Compound	Symmetry	System	Functional	Result
LiO	P-62m	at 9 GPa	PET-OMat-S (machine-learned potential)	κl,avg (300 K) 9.447 W/(m·K); phonon thermal conductivity κph in the plane normal to c at 300 K 8.457 W/(m·K); c-axis phonon thermal conductivity κph at T = 300 K 11.43 W/(m·K); direction-averaged lattice contribution to the thermal conductivity at 300 K with every element isotopically pure 9.489 W/(m·K)
monoclinic Pd2Au5In4	P2/m	-	DFT-r2SCAN	lightness in the CIE L*a*b* color space 89; CIELAB red-green coordinate a* 0.00; CIELAB yellow-blue coordinate b* 8; chroma C* 8
trigonal CsNaZn2Sb2	P-3m1	-	vdW-DF3-opt2	volume per atom 30 Å³ per atom
β-CdP2	P43212	Cu on Cd's site	r2SCAN, against HSE06's band edges	acceptor CTL w.r.t. VBM 0.15 eV; deepest defect level measured from the nearest band edge 0.15 eV
orthorhombic Rh2HfGe	Cmcm	-	DFT-r2SCAN	zz component of the Rh electric-field-gradient tensor in its principal axis system 6.87 ×10²¹ V/m²; EFG asymmetry (Rh) 0.44; zz component of the Hf electric-field-gradient tensor in its principal axis system 15.7 ×10²¹ V/m²; EFG asymmetry (Hf) 0.52; Hf quadrupolar coupling constant CQ (absolute value) 1280 MHz; maximum hafnium nuclear quadrupole resonance (NQR) frequency 266 MHz
ZrTaV2Ge2	P4mm	-	DFT-PBEsol	formation enthalpy -0.6 eV atom⁻¹
pyrochlore Tm2Sn2O7	-	-	DFT-HSE06	electronic contribution to the dielectric constant 3.82; refractive index n 1.95; Δn 0.000; sub-bandgap reflectance 0.104; optical polarizability 15.8 Å³ per formula unit
AgAlTeSe	Cc	-	DFT-r2SCAN	density ρ 5.14 g/cm3; energy relative to competing phases 14 meV/atom; cohesive energy (E_coh) 3.39 eV atom⁻¹